Simulation summary

crystal  space group  case  method  remark  net spin moment of the cell [μB]  largest spin moment on one atom [μB]
ZnInAlTe4  I-4  Ge substituting for Al, 1 in 5  DFT-LDA  -  0.952  0.177
monoclinic H₂FePO₅  #15  N replacing O (next to 2 H), 10% N  r²SCAN+rVV10  not the ground state  9  3.825
beta-plumbous oxide  #57  Ir replacing Pb, 1 in 16  rVV10  -  1  0.509
monoclinic InLiSi₂O₆  #15  Sn replacing In, 1 in 4  DFT (PBEsol)  -  0.926  0.198